Computed values

Crystal & Space group & Theory & Remark & Result \\
\hline
C$_{20}$H$_{28}$N$_{6}$O$_{6}$S$_{2}$ & P-1, #2 & r2SCAN+rVV10 & - & distance to the convex hull 130 meV/atom; cohesive energy 4.71 eV/atom; volumetric mass density 1.46 g/cm3 \\
Ag$_{2}$CuTaS$_{4}$ & Pmn2$_{1}$, #31 & DFT-r2SCAN & - & distance to the convex hull 30 meV/atom; cohesive energy 4.27 eV/atom; volumetric mass density 5.64 g/cm3; formation energy per atom including spin-orbit coupling -0.591 eV/atom \\
SrMgBiI & R-3m & r2SCAN+rVV10 & - & distance to the convex hull 9 meV/atom; cohesive energy 3.13 eV/atom; volumetric mass density 5.05 g/cm3; formation energy per atom including spin-orbit coupling -1.167 eV/atom \\
Rb2PdI4 & P4/mmm & r2SCAN+rVV10 & - & distance to the convex hull 20 meV/atom; cohesive energy 2.78 eV/atom; volumetric mass density 4.24 g/cm3; formation energy per atom including spin-orbit coupling -1.060 eV/atom \\
YSbO$_{4}$ & C2/c, #15 & DFT-r2SCAN & - & distance to the convex hull 41 meV/atom; cohesive energy 5.59 eV/atom; volumetric mass density 6.13 g/cm3; formation energy per atom including spin-orbit coupling -2.582 eV/atom \\
Ba$_{4}$La$_{2}$Cu$_{6}$O$_{13}$ & Fmmm, #69 & DFT-r2SCAN & - & distance to the convex hull 2 meV/atom; cohesive energy 5.12 eV/atom; volumetric mass density 6.43 g/cm3 \\
BaSCl & Immm, #71 & r2SCAN+rVV10 & - & distance to the convex hull 36 meV/atom; cohesive energy 4.53 eV/atom; volumetric mass density 3.55 g/cm3 \\
CaAgF3 & Pnma & DFT-r2SCAN & - & distance to the convex hull 69 meV/atom; cohesive energy 4.46 eV/atom; volumetric mass density 4.52 g/cm3 \\
TbH2I & R-3m & r2SCAN+rVV10 & 4f levels left out & distance to the convex hull 0.0 meV/atom; volumetric mass density 6.73 g/cm3; formation energy per atom including spin-orbit coupling -1.070 eV/atom \\
Rb$_{6}$Be$_{8}$O$_{11}$ & P-1, #2 & DFT-r2SCAN & - & distance to the convex hull 23 meV/atom; cohesive energy 5.01 eV/atom; volumetric mass density 3.42 g/cm3 \\
C$_{15}$H$_{20}$O$_{2}$ & Cc, #9 & r2SCAN+rVV10 & - & distance to the convex hull 126 meV/atom; cohesive energy 4.73 eV/atom; volumetric mass density 1.19 g/cm3 \\
Ra2LaPaO6 & C2/m & DFT-r2SCAN & - & distance to the convex hull 0.0 meV/atom; cohesive energy 6.54 eV/atom; volumetric mass density 8.24 g/cm3; formation energy per atom including spin-orbit coupling -3.523 eV/atom \\
SiNCl & Pca21 & r2SCAN+rVV10 & - & distance to the convex hull 0.0 meV/atom; cohesive energy 5.06 eV/atom; volumetric mass density 2.47 g/cm3 \\
KCdCrCl$_{6}$ & P-31c, #163 & r2SCAN+U+rVV10 & - & distance to the convex hull 26 meV/atom; volumetric mass density 2.85 g/cm3 \\
RaSc2F8 & C2 & DFT-r2SCAN & - & distance to the convex hull 0.0 meV/atom; cohesive energy 5.73 eV/atom; volumetric mass density 4.56 g/cm3; formation energy per atom including spin-orbit coupling -4.228 eV/atom \\
C5H16CdCl2O9P2 & P-1 & r2SCAN+rVV10 & - & distance to the convex hull 158 meV/atom; cohesive energy 4.10 eV/atom; volumetric mass density 2.17 g/cm3 \\
ordered Fr$_{2}$K$_{0.5}$Li$_{0.5}$GaF$_{6}$ & R-3m, #166 & DFT-r2SCAN & - & distance to the convex hull 0.0 meV/atom; volumetric mass density 5.93 g/cm3; formation energy per atom including spin-orbit coupling -3.056 eV/atom \\
RbTlUCl$_{6}$ & P-31c, #163 & r2SCAN+U & - & distance to the convex hull 19 meV/atom; volumetric mass density 3.67 g/cm3 \\
Na$_{2}$ZnNiF$_{6}$ & P2$_{1}$/c, #14 & r2SCAN+U & - & distance to the convex hull 2 meV/atom; volumetric mass density 4.13 g/cm3 \\
Rb$_{2}$TiSe$_{3}$ & P-1, #2 & r2SCAN+rVV10 & - & distance to the convex hull 16 meV/atom; cohesive energy 3.90 eV/atom; volumetric mass density 3.69 g/cm3 \\
LuScN$_{2}$ & R-3m, #166 & DFT-r2SCAN & - & distance to the convex hull 22 meV/atom; cohesive energy 6.59 eV/atom; volumetric mass density 8.35 g/cm3 \\
K$_{4}$AtBr$_{3}$ & Cmmm, #65 & r2SCAN+rVV10 & - & distance to the convex hull 16 meV/atom; volumetric mass density 3.33 g/cm3; formation energy per atom including spin-orbit coupling -1.809 eV/atom \\
ZnIn$_{2}$Te$_{3}$S & P1, #1 & r2SCAN+rVV10 & - & distance to the convex hull 42 meV/atom; cohesive energy 3.05 eV/atom; volumetric mass density 5.43 g/cm3; formation energy per atom including spin-orbit coupling -0.531 eV/atom \\
Pb2PtF8 & C2/m & DFT-r2SCAN & - & distance to the convex hull 8 meV/atom; cohesive energy 3.81 eV/atom; volumetric mass density 7.08 g/cm3; formation energy per atom including spin-orbit coupling -2.086 eV/atom \\
RbNbV2O8 & Pnma & DFT-r2SCAN & - & distance to the convex hull 0.0 meV/atom; cohesive energy 5.93 eV/atom; volumetric mass density 3.58 g/cm3 \\
K5AgO2Cl2 & Cmmm & r2SCAN+rVV10 & - & distance to the convex hull 5 meV/atom; cohesive energy 3.18 eV/atom; volumetric mass density 2.74 g/cm3 \\
Ba$_{2}$Cu$_{2}$ThSe$_{5}$ & C2/m, #12 & r2SCAN+rVV10 & - & distance to the convex hull 0.0 meV/atom; cohesive energy 4.94 eV/atom; volumetric mass density 6.50 g/cm3; formation energy per atom including spin-orbit coupling -1.680 eV/atom \\
Cu$_{3}$Sn(PO$_{4}$)$_{4}$ & Pm, #6 & DFT-r2SCAN & - & distance to the convex hull 80 meV/atom; cohesive energy 4.84 eV/atom; volumetric mass density 3.84 g/cm3; formation energy per atom including spin-orbit coupling -1.756 eV/atom \\
Ba$_{2}$NpVO$_{6}$ & Fm-3m, #225 & DFT-r2SCAN & - & distance to the convex hull 49 meV/atom; cohesive energy 6.20 eV/atom; volumetric mass density 7.54 g/cm3 \\
BaNi$_{3}$(P$_{2}$O$_{7}$)$_{2}$ & P2$_{1}$/c, #14 & r2SCAN+U & - & distance to the convex hull 0.0 meV/atom; volumetric mass density 4.24 g/cm3 \\
Ag$_{3}$SbSe$_{4}$ & Pmn2$_{1}$, #31 & r2SCAN+rVV10 & - & distance to the convex hull 46 meV/atom; cohesive energy 3.01 eV/atom; volumetric mass density 6.06 g/cm3; formation energy per atom including spin-orbit coupling -0.120 eV/atom \\
Tl2PbHg2Se4 & C2/m & r2SCAN+rVV10 & - & distance to the convex hull 52 meV/atom; cohesive energy 2.60 eV/atom; volumetric mass density 8.58 g/cm3; formation energy per atom including spin-orbit coupling -0.315 eV/atom \\